Simulation summary

r2SCAN+DMFT at 600 K with a fixed double counting run on Fe4TbC (No. 191) (remark: 4f levels left out) finished: daylight transmittance of a metal's 10 nm film by DMFT = 22 %, paramagnet's gap in DMFT's optics = 0.0 eV, weight of the conductivity under 0.5 eV by DMFT, as a share of the bands' = 89 %, absorption coefficient at 5000 nm by DMFT = 28.6 per μm, reflectance at 5000 nm by DMFT = 84 %, solar absorptance of a flat surface by DMFT = 37.6 %